First-principles data

We ran r2SCAN meta-GGA on CrPt2Ag (P4/mmm) and found that its conventional cell volume (Z = 1) is 60.84 Å³.
When monoclinic MnCu₂Zn₆ (C2/m) is calculated with DFT (PBEsol) (remark: not the ground state), the unit cell volume is 234.2 Å³ and the number of atoms in the cell is 18.
We ran r2SCAN meta-GGA on rhombohedral LiGdS₂ (R3̄m) and found that its unit cell volume (hexagonal axes, 12 atoms) is 251.3 Å³ and its volume per atom is 20.94 Å³.
When tetragonal Sr₂PtCu₃Ga₄ (P4̄m2) is calculated with r2SCAN meta-GGA, the cell volume (Z = 1) is 189.6 Å³.
We ran r2SCAN meta-GGA on cubic Rb₂TaCl₆ (Fm3̄m) and found that its cell volume V (Z = 4) is 1018 Å³.
When cubic ScBi (Fm3̄m) is calculated with DFT (PBEsol), the cell volume V (8 atoms) is 209.4 Å³ and the volume per atom is 26.17 Å³.
When monoclinic SrYAgS₃ (C2/m) is calculated with r2SCAN meta-GGA, the conventional cell volume (24 atoms) is 559.4 Å³ and the volume per atom is 23.31 Å³.
We ran r2SCAN meta-GGA on Ti3RuOs2 (P-3m1) and found that its volume of the conventional unit cell is 87.24 Å³ and its number of atoms in the cell is 6.
We ran PET-MAD-S 1.6 (machine-learned potential) on tetragonal Mg₅PdAg₄ (P4/mmm) and found that its unit cell volume (Z = 1) is 174.9 Å³ and its volume per atom is 17.49 Å³.
We ran DFT (PBEsol) on orthorhombic YSc₂AlN₄ (Pmmm) and found that its unit-cell volume (Z = 1) is 90.69 Å³.
We ran DFT (PBEsol) on monoclinic HfO₂ (P2₁/c) and found that its cell volume V is 137.1 Å³ and its number of atoms in the cell is 12.
We ran DFT (PBE) on tetragonal Fe₂PtNi (I4/mmm) and found that its unit cell volume (8 atoms) is 102.7 Å³.